r²SCAN+DMFT at 600 K with a fixed double counting, paramagnetic run on V4MnFe2 [P4/mmm], double counting: fixed, bands: r2scan, kelvin: 600 finished: paramagnetic DMFT band gap = 0.0 eV, max. long-lived local moment m_z (DMFT, PM phase) = 0.89 μB, largest single-axis instantaneous local moment from dynamical mean-field theory = 1.90 μB
PBEsol+DMFT at 600 K with a fixed double counting, paramagnetic run on TiNiCu [I4mm] finished: paramagnetic DMFT band gap = 0.0 eV, effective mass enhancement from dynamical mean-field theory = 1.18, DMFT electronic specific heat coefficient per formula unit = 3.9 mJ/(mol K²), largest single-axis instantaneous local moment from dynamical mean-field theory = 1.62 μB, max. long-lived local moment m_z (DMFT, PM phase) = 0.08 μB
PBEsol+DMFT at 600 K with a fixed double counting, paramagnetic run on NbV2C2Se2 [P-3m1], double counting: fixed, bands: pbesol, kelvin: 600 finished: paramagnetic DMFT band gap = 0.0 eV, effective mass enhancement from dynamical mean-field theory = 1.24, DMFT electronic specific heat coefficient per formula unit = 12.8 mJ/(mol K²), max. long-lived local moment m_z (DMFT, PM phase) = 0.21 μB, largest single-axis instantaneous local moment from dynamical mean-field theory = 1.78 μB
r²SCAN+DMFT at 600 K with a fixed double counting, paramagnetic run on LuYMoFe3 [P63mc], double counting: fixed, bands: r2scan, kelvin: 600 finished: paramagnetic DMFT band gap = 0.0 eV, max. long-lived local moment m_z (DMFT, PM phase) = 0.81 μB, largest single-axis instantaneous local moment from dynamical mean-field theory = 1.99 μB